GaAl3O6 (space group Pc) by DFT (r2SCAN) → shear elastic modulus 147 GPa, Young modulus 368 GPa
Mn6Ga2N (space group P4/mmm) by DFT (r2SCAN) → shear elastic modulus 59.7 GPa, Young modulus 146 GPa, negative ratio of transverse to axial strain 0.22, ρ_calc 6.54 g/cm3, bulk modulus 87.1 GPa, universal elastic anisotropy index 0.09
Zn2Mn(PO4)2 (space group P-1) by r²SCAN+U → shear elastic modulus 38.7 GPa, Young modulus 101 GPa, negative ratio of transverse to axial strain 0.31, ρ_calc 4.20 g/cm3, bulk modulus 85.4 GPa, universal elastic anisotropy index 1.5
Y2ZrPd9 (space group P4/mmm) by DFT (r2SCAN) → shear elastic modulus 69.6 GPa, Young modulus 181 GPa, negative ratio of transverse to axial strain 0.30, ρ_calc 10.1 g/cm3, bulk modulus 151 GPa, universal elastic anisotropy index 0.20
Ti3Fe2Al3 (space group P-62m) by DFT (r2SCAN) → shear elastic modulus 74.6 GPa, Young modulus 183 GPa, negative ratio of transverse to axial strain 0.23, ρ_calc 4.65 g/cm3, bulk modulus 112 GPa, universal elastic anisotropy index 0.06
Y3Ge5Br (space group I-4m2) by r²SCAN+rVV10 → shear elastic modulus 47 GPa, Young modulus 114 GPa
V4Mn3Ir (space group Pmmm) by DFT (r2SCAN) → shear elastic modulus 86.7 GPa, Young modulus 212 GPa, negative ratio of transverse to axial strain 0.22, ρ_calc 8.51 g/cm3, bulk modulus 126 GPa, universal elastic anisotropy index 0.20
AlTi3N4 (space group Pm-3m) by DFT (r2SCAN) → shear elastic modulus 200 GPa, Young modulus 487 GPa, negative ratio of transverse to axial strain 0.22, ρ_calc 5.07 g/cm3, bulk modulus 287 GPa, universal elastic anisotropy index 0.00